Computed values

r2SCAN+U shifted to the HSE06 gap gives Ni$_{3}$TeO$_{6}$ (nickel orthotellurate) [#14] a direct absorption onset at α = 1 μm⁻¹ of 4.25 eV, a calculated blueshift of the absorption onset from the bandgap of 0.77 eV, a direct absorption onset at α = 10 μm⁻¹ of 4.70 eV, a direct absorption coefficient at 589 nm of 0.00 per μm and a limiting efficiency of a 0.5-micrometre-thick solar cell based on the direct absorption spectrum of 0.0 %. r2SCAN+D3(BJ) predicts that Br1 O2 U1 [#63] (+1.6% uniaxial deformation along [100]) has a calculated band gap of 0.35 eV. DFT (r2SCAN) gives Ga2 In1 Mg4 [#166] a 4p-projected electron count per Ga site in the occupied bands of 3.4 and a gallium 4p band centre (filled states only, Fermi level at zero) of -2.39 eV. r2SCAN+U+rVV10 predicts that Br6 Mn1 Na1 Np1 [#163] has a hole effective mass along the c axis of 35 m_e. DFT (r2SCAN) predicts that Bi4 O11 V2 [#8] has a volume of 15.1 Å³ per atom. r2SCAN+rVV10 gives La6 Ni1 Sb2 [#189] a stiffness coefficient c$_{11}$ of 74.9 GPa, a stiffness coefficient c$_{12}$ of 34.2 GPa, a stiffness coefficient c$_{13}$ of 34.0 GPa, a stiffness coefficient c$_{33}$ of 59.5 GPa and a stiffness coefficient c$_{44}$ of 26.0 GPa. DFT (r2SCAN) gives Cu3 Rh1 [#65] a 4d-projected electron count per Rh site in the occupied bands of 8.5, a rhodium 4d band centre (filled states only, Fermi level at zero) of -2.56 eV, a 3d-projected electron count per Cu site in the occupied bands of 9.8 and a copper 3d band centre (filled states only, Fermi level at zero) of -2.80 eV. r2SCAN-L gives ordered In$_{0.5}$Ga$_{0.5}$Al$_{2}$NP$_{2}$ [#8] a directional harmonic mean hole mass ⟨1/m$_{h}$*⟩⁻¹ of 0.577 m_e and an InAl$_{2}$NP$_{2}$–GaAl$_{2}$NP$_{2}$ mixing energy (Imm2 endmembers as reference) of 1.160 meV/atom. DFT (r2SCAN) gives LiHoO2 [P21/c] (remark: 4f levels left out) an energy above the convex hull of 13 meV/atom and a calculated density of 6.67 g/cm3. r2SCAN+rVV10 predicts that H2 S1 Si1 [#59] has a principal component of the electric field gradient at the sulfur site of -14.9 ×10²¹ V/m², a η$_{Q}$(S) of 0.57, a magnitude of the S quadrupole coupling constant of 25.1 MHz and a position of the highest-frequency peak in the sulfur NQR spectrum of 13.2 MHz. r2SCAN+rVV10 predicts that amorphous Ge$_{34}$Te$_{66}$ (remark: a learned potential made the glass) has an isochoric specific heat capacity from harmonic phonons at 500 K of 0.227 J g⁻¹ K⁻¹ and an isochoric specific heat capacity from harmonic phonons at 600 K of 0.227 J g⁻¹ K⁻¹. DFT (LDA) gives SnCl3 [C2/m] (remark: without LO-TO splitting) a highest Γ-point phonon frequency of 376 1/cm. DFT (r2SCAN) gives Cu$_{2}$GeTe$_{3}$ (copper germanium telluride) [#44] a bulk modulus of 55 GPa. DFT (r2SCAN) gives B4 Co6 Hf1 La1 [#47] a shear modulus of 133 GPa, a Young's modulus of 331 GPa, a Poisson's ratio σ of 0.25, a calculated density of 9.18 g/cm3, a bulk modulus under hydrostatic loading of 217 GPa and a universal anisotropy index (5G_V/G$_{R}$ + K$_{V}$/K$_{R}$ − 6) of 0.19. DFT-PBEsol predicts that Al1 Cu1 [#63] has a density of states N(E) averaged over approximately E$_{F}$ ± 0.2 eV of 0.257 states/eV per atom and an avg. Fermi velocity v$_{F}$ of 10.57 10⁵ m/s. DFT (r2SCAN) predicts that Ce1 Cs1 F5 [#14] has a conduction-band effective mass at 5° from the normal to the (001) plane of 30 m_e.